Within r²SCAN, bixbyite-type Al2O3 is found to have a cell volume of 701.6 Å³ and a number of formula units Z of 16.

cotunnite-type CaH2 (Pnma) was studied in PBE0, where its cell volume V equals 142.1 Å³ and its number of formula units Z equals 4.

Within rigid-ion Morse (force field), the magnesium cobalt oxide MgCo7O8 (P3m1) (remark: not the ground state) is found to have a unit cell volume (16 atoms) of 191.8 Å³.

rock-salt TbTe was studied in MACE-MPA-0 (machine-learned potential), where its unit cell volume (8 atoms) equals 235.8 Å³.